Simulation summary

V2O3F [Imma, No. 74] / r2SCAN+U / square root of the per-axis mean-square displacement (MSD) of V at 298 K: 0.062 Å / square root of the per-axis mean-square displacement (MSD) of O at 298 K: 0.075 Å / square root of the per-axis mean-square displacement (MSD) of F at 298 K: 0.085 Å
LaCrAsO [P4/nmm, No. 129] / r2SCAN meta-GGA / square root of the per-axis mean-square displacement (MSD) of La at 298 K: 0.074 Å / square root of the per-axis mean-square displacement (MSD) of Cr at 298 K: 0.097 Å / square root of the per-axis mean-square displacement (MSD) of As at 298 K: 0.095 Å / square root of the per-axis mean-square displacement (MSD) of O at 298 K: 0.084 Å